| crystal | space group | system | method | remark | result |
|---|---|---|---|---|---|
| holmium cadmium germanide (Ho2CdGe2) | P4/mbm, No. 127 | - | DFT-r2SCAN | - | elastic constant (C11) 126 GPa; elastic constant (C12) 58.7 GPa; elastic constant (C13) 61.0 GPa; elastic constant (C33) 142 GPa; elastic constant (C44) 77.6 GPa; elastic constant (C66) 62.0 GPa |
| 2H-WS2 | - | pair made of a W vacancy and the H interstitial | DFT-HSE06 | shallow levels aren't counted | highest stable charge 0 e; lowest stable charge -2 e |
| C6H10GdN3O11P2 | C2/c, No. 15 | - | r2SCAN+rVV10 | - | formation energy -1.04 eV per atom |
| MgZnS2 | Pmn21 | - | DFT-r2SCAN | - | lowest optical phonon at the zone centre (negative if imaginary) 41.50 cm⁻¹; mean lattice thermal conductivity at 300 K 10.21 W/(m K); mean lattice thermal conductivity at 300 K with a single isotope of each element 10.50 W/(m K) |
| hafnium tungsten nitride (Hf3WN6) | Ia-3, No. 206 | - | DFT-r2SCAN | - | density 10.94 g/cm³; energy above competing phases 36 meV/atom; cohesive energy 7.02 eV/atom |
| ordered Ba2AuAs0.5P0.5 | P2/m, No. 10 | P-site S, on 1 of 4 sublattice sites | DFT-PBEsol | - | substitution energy -2.12 eV |
| scandium hafnium zinc nitride (Sc2HfZnN) | P4/mmm, No. 123 | - | DFT-PBEsol | - | resistivity at 300 K 24.2 μΩ cm |
| AgAlSiS4 | I-4, No. 82 | - | DFT-r2SCAN | signs depend on the cell's orientation | piezoelectric strain coefficient (d14) -6.0 pC/N; piezoelectric strain coefficient (d15) -5.2 pC/N; piezoelectric strain coefficient (d31) 0.0 pC/N; piezoelectric strain coefficient (d36) -9.0 pC/N |
| La10Se19 | P42/n | - | DFT-HSE06 | - | calculated least direct gap 1.17 eV; calculated band gap with spin-orbit coupling 1.04 eV |
| Ca3PbF2 | Cmcm | - | DFT-r2SCAN | - | bulk over shear modulus 1.59; longitudinal sound speed 4.27 km/s; transverse sound speed 2.50 km/s; mean sound speed 2.77 km/s; Debye temperature 290 K; minimum lattice thermal conductivity 0.64 W/(m K) |
| ordered Cs0.5Rb0.5MgAs | P4mm, No. 99 | fixed CsRbMg2P2 cell | DD-RSH-CAM | - | calculated smallest direct gap 2.302 eV |
| Hf-Nb-Al compound HfNbAl6 | P4/mmm, No. 123 | - | DFT-r2SCAN | - | resistivity times mean free path along worst axis 37.5 ×10⁻¹⁶ Ω m² |